Computed values

Task: estimate the DFT-r2SCAN result for NbAgGa2 (P4/mmm) (remark: metallic, and in good metals electrons carry most of the heat).
Answer: electronic thermal conductivity by Wiedemann Franz at 300 K 71 W/(m K), bulk over shear modulus 2.18, longitudinal sound speed 5.05 km/s, transverse sound speed 2.70 km/s, mean sound speed 3.01 km/s, Debye temperature 355 K and minimum lattice thermal conductivity 0.91 W/(m K)

Task: estimate the DFT-r2SCAN result for CaAu4Cd2 (I4/mmm) (remark: metallic, and in good metals electrons carry most of the heat).
Answer: electronic thermal conductivity by Wiedemann Franz at 300 K 54 W/(m K), bulk over shear modulus 3.68, longitudinal sound speed 3.24 km/s, transverse sound speed 1.45 km/s, mean sound speed 1.63 km/s, Debye temperature 178 K and minimum lattice thermal conductivity 0.46 W/(m K)

Q: What does DFT-r2SCAN give for YRu2GeSi (I4mm) (remark: metallic, and in good metals electrons carry most of the heat)?
A: The electronic thermal conductivity by Wiedemann Franz at 300 K is 41 W/(m K), the bulk over shear modulus is 1.97, the longitudinal sound speed is 5.80 km/s, the transverse sound speed is 3.19 km/s, the mean sound speed is 3.56 km/s, the Debye temperature is 411 K and the minimum lattice thermal conductivity is 1.0 W/(m K).

Q: What does DFT-r2SCAN give for YGe2 (Cmmm) (remark: metallic, and in good metals electrons carry most of the heat)?
A: The electronic thermal conductivity by Wiedemann Franz at 300 K is 13 W/(m K), the bulk over shear modulus is 2.40, the longitudinal sound speed is 4.41 km/s, the transverse sound speed is 2.28 km/s, the mean sound speed is 2.56 km/s, the Debye temperature is 274 K and the minimum lattice thermal conductivity is 0.65 W/(m K).

Task: estimate the DFT-r2SCAN result for YPtP (P-6m2) (remark: metallic, and in good metals electrons carry most of the heat).
Answer: electronic thermal conductivity by Wiedemann Franz at 300 K 26 W/(m K), bulk over shear modulus 2.56, longitudinal sound speed 4.77 km/s, transverse sound speed 2.42 km/s, mean sound speed 2.71 km/s, Debye temperature 302 K and minimum lattice thermal conductivity 0.75 W/(m K)

Q: What does DFT-r2SCAN give for TbNi2Si2 (I4/mmm) (remark: metallic, and in good metals electrons carry most of the heat)?
A: The electronic thermal conductivity by Wiedemann Franz at 300 K is 43 W/(m K), the bulk over shear modulus is 1.88, the longitudinal sound speed is 5.81 km/s, the transverse sound speed is 3.24 km/s, the mean sound speed is 3.61 km/s, the Debye temperature is 438 K and the minimum lattice thermal conductivity is 1.1 W/(m K).

Q: What does DFT-r2SCAN give for TiGeSi (Cmcm) (remark: metallic, and in good metals electrons carry most of the heat)?
A: The electronic thermal conductivity by Wiedemann Franz at 300 K is 36 W/(m K), the bulk over shear modulus is 1.32, the longitudinal sound speed is 6.80 km/s, the transverse sound speed is 4.18 km/s, the mean sound speed is 4.61 km/s, the Debye temperature is 555 K and the minimum lattice thermal conductivity is 1.4 W/(m K).

Q: What does DFT-r2SCAN give for half-Heusler MgPtSn (remark: metallic, and in good metals electrons carry most of the heat)?
A: The electronic thermal conductivity by Wiedemann Franz at 300 K is 100 W/(m K), the bulk over shear modulus is 2.83, the longitudinal sound speed is 4.10 km/s, the transverse sound speed is 2.01 km/s, the mean sound speed is 2.26 km/s, the Debye temperature is 245 K and the minimum lattice thermal conductivity is 0.60 W/(m K).

Q: What does DFT-r2SCAN give for Y3Se2S (Immm) (remark: metallic, and in good metals electrons carry most of the heat)?
A: The electronic thermal conductivity by Wiedemann Franz at 300 K (PBEsol) is 25 W/(m K), the bulk over shear modulus is 2.11, the longitudinal sound speed is 5.08 km/s, the transverse sound speed is 2.74 km/s, the mean sound speed is 3.06 km/s, the Debye temperature is 320 K and the minimum lattice thermal conductivity is 0.73 W/(m K).

Task: estimate the DFT-r2SCAN result for Ga2Ti7O6 (C2/m) (remark: metallic, and in good metals electrons carry most of the heat).
Answer: electronic thermal conductivity by Wiedemann Franz at 300 K 6.8 W/(m K), bulk over shear modulus 1.75, longitudinal sound speed 7.70 km/s, transverse sound speed 4.39 km/s, mean sound speed 4.88 km/s, Debye temperature 637 K and minimum lattice thermal conductivity 1.8 W/(m K)

Task: estimate the DFT-r2SCAN result for delta-FeAl3Si2 (Pbcn) (T/K = 300) (remark: metallic, and in good metals electrons carry most of the heat; the lattice part leaves out scattering by electrons, so may be too high).
Answer: electronic thermal conductivity by Wiedemann Franz at 300 K 9.9 W/(m K), lattice thermal conductivity (a) 6.1 W/(m K), lattice thermal conductivity (b) 6.0 W/(m K) and lattice thermal conductivity (c) 5.8 W/(m K)

Q: What does DFT-r2SCAN give for YIrInGa4 (P4/mmm) (remark: metallic, and in good metals electrons carry most of the heat)?
A: The electronic thermal conductivity by Wiedemann Franz at 300 K is 42 W/(m K), the bulk over shear modulus is 1.99, the longitudinal sound speed is 4.43 km/s, the transverse sound speed is 2.43 km/s, the mean sound speed is 2.71 km/s, the Debye temperature is 302 K and the minimum lattice thermal conductivity is 0.73 W/(m K).

Task: estimate the DFT-r2SCAN result for Ti2Ge (P-62m) (remark: metallic, and in good metals electrons carry most of the heat).
Answer: electronic thermal conductivity by Wiedemann Franz at 300 K 20 W/(m K), bulk over shear modulus 1.74, longitudinal sound speed 6.59 km/s, transverse sound speed 3.76 km/s, mean sound speed 4.17 km/s, Debye temperature 491 K and minimum lattice thermal conductivity 1.2 W/(m K)

Q: What does DFT-r2SCAN give for VRh (Cmmm) (remark: metallic, and in good metals electrons carry most of the heat)?
A: The electronic thermal conductivity by Wiedemann Franz at 300 K is 41 W/(m K), the bulk over shear modulus is 2.28, the longitudinal sound speed is 6.14 km/s, the transverse sound speed is 3.23 km/s, the mean sound speed is 3.61 km/s, the Debye temperature is 452 K and the minimum lattice thermal conductivity is 1.2 W/(m K).

Task: estimate the DFT-r2SCAN result for Ti2GaC MAX phase (P63/mmc) (T/K = 300) (remark: metallic, and in good metals electrons carry most of the heat; the lattice part leaves out scattering by electrons, so may be too high).
Answer: electronic thermal conductivity by Wiedemann Franz at 300 K 50 W/(m K), lattice thermal conductivity 16 W/(m K), isotopically pure lattice thermal conductivity 17 W/(m K), lattice thermal conductivity in 100 nm grains 8.3 W/(m K), lattice thermal diffusivity 6.7 mm²/s, isochoric heat capacity 2.42 MJ/(m³ K) and heat capacity weighted anharmonic linewidth percent of frequency 1.1

Task: estimate the DFT-r2SCAN result for Ru3Al2B2 (Cmmm) (remark: metallic, and in good metals electrons carry most of the heat).
Answer: electronic thermal conductivity by Wiedemann Franz at 300 K 18 W/(m K), bulk over shear modulus 2.17, longitudinal sound speed 7.10 km/s, transverse sound speed 3.79 km/s, mean sound speed 4.24 km/s, Debye temperature 565 K and minimum lattice thermal conductivity 1.6 W/(m K)

Task: estimate the DFT-r2SCAN result for CaZn2GaSi (I-4m2) (remark: metallic, and in good metals electrons carry most of the heat).
Answer: electronic thermal conductivity by Wiedemann Franz at 300 K 47 W/(m K), bulk over shear modulus 1.96, longitudinal sound speed 4.88 km/s, transverse sound speed 2.69 km/s, mean sound speed 3.00 km/s, Debye temperature 339 K and minimum lattice thermal conductivity 0.82 W/(m K)

Task: estimate the DFT-r2SCAN result for B11 TiAu (P4/nmm) (T/K = 300) (remark: metallic, and in good metals electrons carry most of the heat; the lattice part leaves out scattering by electrons, so may be too high).
Answer: electronic thermal conductivity by Wiedemann Franz at 300 K 46 W/(m K), lattice thermal conductivity 11 W/(m K), isotopically pure lattice thermal conductivity 11 W/(m K), lattice thermal conductivity in 100 nm grains 6.5 W/(m K), lattice thermal diffusivity 4.8 mm²/s, isochoric heat capacity 2.32 MJ/(m³ K) and heat capacity weighted anharmonic linewidth percent of frequency 0.78

Q: What does DFT-r2SCAN give for NbRh2Cu (P4/mmm) (remark: metallic, and in good metals electrons carry most of the heat)?
A: The electronic thermal conductivity by Wiedemann Franz at 300 K is 60 W/(m K), the bulk over shear modulus is 2.27, the longitudinal sound speed is 5.95 km/s, the transverse sound speed is 3.13 km/s, the mean sound speed is 3.50 km/s, the Debye temperature is 432 K and the minimum lattice thermal conductivity is 1.2 W/(m K).

Q: What does DFT-r2SCAN give for LaCuAgZn3 (P-6m2) (remark: metallic, and in good metals electrons carry most of the heat)?
A: The electronic thermal conductivity by Wiedemann Franz at 300 K is 33 W/(m K), the bulk over shear modulus is 2.31, the longitudinal sound speed is 4.23 km/s, the transverse sound speed is 2.21 km/s, the mean sound speed is 2.48 km/s, the Debye temperature is 281 K and the minimum lattice thermal conductivity is 0.70 W/(m K).

Q: What does DFT-r2SCAN give for Ba2SrZn (P4/mmm) (remark: metallic, and in good metals electrons carry most of the heat)?
A: The electronic thermal conductivity by Wiedemann Franz at 300 K is 14 W/(m K), the bulk over shear modulus is 1.55, the longitudinal sound speed is 2.68 km/s, the transverse sound speed is 1.58 km/s, the mean sound speed is 1.75 km/s, the Debye temperature is 144 K and the minimum lattice thermal conductivity is 0.25 W/(m K).

Task: estimate the DFT-r2SCAN result for BaRhCu2 (R-3m) (remark: metallic, and in good metals electrons carry most of the heat).
Answer: electronic thermal conductivity by Wiedemann Franz at 300 K 47 W/(m K), bulk over shear modulus 2.97, longitudinal sound speed 3.81 km/s, transverse sound speed 1.84 km/s, mean sound speed 2.06 km/s, Debye temperature 221 K and minimum lattice thermal conductivity 0.54 W/(m K)

Q: What does DFT-r2SCAN give for Sc5AsS5 (C2/m) (remark: metallic, and in good metals electrons carry most of the heat)?
A: The electronic thermal conductivity by Wiedemann Franz at 300 K is 29 W/(m K), the bulk over shear modulus is 1.46, the longitudinal sound speed is 6.84 km/s, the transverse sound speed is 4.09 km/s, the mean sound speed is 4.53 km/s, the Debye temperature is 499 K and the minimum lattice thermal conductivity is 1.1 W/(m K).

Q: What does DFT-r2SCAN give for ScMg2ZrCu2Au2 (P-4m2) (remark: metallic, and in good metals electrons carry most of the heat)?
A: The electronic thermal conductivity by Wiedemann Franz at 300 K is 24 W/(m K), the bulk over shear modulus is 2.80, the longitudinal sound speed is 4.31 km/s, the transverse sound speed is 2.12 km/s, the mean sound speed is 2.38 km/s, the Debye temperature is 274 K and the minimum lattice thermal conductivity is 0.71 W/(m K).

Q: What does DFT-r2SCAN give for La6Ir3O (Cmc21) (remark: metallic, and in good metals electrons carry most of the heat)?
A: The electronic thermal conductivity by Wiedemann Franz at 300 K is 3.1 W/(m K), the bulk over shear modulus is 4.74, the longitudinal sound speed is 3.13 km/s, the transverse sound speed is 1.27 km/s, the mean sound speed is 1.44 km/s, the Debye temperature is 141 K and the minimum lattice thermal conductivity is 0.34 W/(m K).

Task: estimate the DFT-r2SCAN result for Pr3Ni4Ge4 (Immm) (remark: metallic, and in good metals electrons carry most of the heat).
Answer: electronic thermal conductivity by Wiedemann Franz at 300 K 13 W/(m K), bulk over shear modulus 2.47, longitudinal sound speed 4.69 km/s, transverse sound speed 2.41 km/s, mean sound speed 2.70 km/s, Debye temperature 302 K and minimum lattice thermal conductivity 0.75 W/(m K)

Q: What does DFT-r2SCAN give for Hf3CN2 (Immm) (remark: metallic, and in good metals electrons carry most of the heat)?
A: The electronic thermal conductivity by Wiedemann Franz at 300 K is 58 W/(m K), the bulk over shear modulus is 1.41, the longitudinal sound speed is 6.25 km/s, the transverse sound speed is 3.77 km/s, the mean sound speed is 4.17 km/s, the Debye temperature is 543 K and the minimum lattice thermal conductivity is 1.5 W/(m K).

Task: estimate the DFT-r2SCAN result for MgRh6As4 (P-6m2) (remark: metallic, and in good metals electrons carry most of the heat).
Answer: electronic thermal conductivity by Wiedemann Franz at 300 K 9.4 W/(m K), bulk over shear modulus 3.37, longitudinal sound speed 5.33 km/s, transverse sound speed 2.46 km/s, mean sound speed 2.77 km/s, Debye temperature 333 K and minimum lattice thermal conductivity 0.93 W/(m K)

Task: estimate the DFT-r2SCAN result for NbS (P-6m2) (T/K = 300) (remark: metallic, and in good metals electrons carry most of the heat; the lattice part leaves out scattering by electrons, so may be too high).
Answer: electronic thermal conductivity by Wiedemann Franz at 300 K 40 W/(m K), lattice thermal conductivity 28 W/(m K), isotopically pure lattice thermal conductivity 28 W/(m K), lattice thermal conductivity in 100 nm grains 15 W/(m K), lattice thermal diffusivity 12 mm²/s, isochoric heat capacity 2.33 MJ/(m³ K) and heat capacity weighted anharmonic linewidth percent of frequency 0.65

Q: What does r2SCAN+rVV10 give for Bi3Se4 (R-3m) (T/K = 300) (remark: metallic, and in good metals electrons carry most of the heat; the lattice part leaves out scattering by electrons, so may be too high)?
A: The electronic thermal conductivity by Wiedemann Franz at 300 K (PBEsol + spin-orbit coupling) is 8.2 W/(m K), the lattice thermal conductivity is 1.1 W/(m K), the isotopically pure lattice thermal conductivity is 1.1 W/(m K), the lattice thermal conductivity in 100 nm grains is 0.98 W/(m K), the lattice thermal diffusivity is 0.80 mm²/s, the isochoric heat capacity is 1.40 MJ/(m³ K) and the heat capacity weighted anharmonic linewidth percent of frequency is 5.8.

Task: estimate the DFT-r2SCAN result for TiTa3 (P4/mmm) (remark: metallic, and in good metals electrons carry most of the heat).
Answer: electronic thermal conductivity by Wiedemann Franz at 300 K (PBEsol) 23 W/(m K), bulk over shear modulus 3.22, longitudinal sound speed 4.13 km/s, transverse sound speed 1.94 km/s, mean sound speed 2.18 km/s, Debye temperature 248 K and minimum lattice thermal conductivity 0.65 W/(m K)

Task: estimate the DFT-r2SCAN result for YNi3Zn2 (Cmmm) (remark: metallic, and in good metals electrons carry most of the heat).
Answer: electronic thermal conductivity by Wiedemann Franz at 300 K 38 W/(m K), bulk over shear modulus 2.23, longitudinal sound speed 5.29 km/s, transverse sound speed 2.80 km/s, mean sound speed 3.13 km/s, Debye temperature 384 K and minimum lattice thermal conductivity 1.0 W/(m K)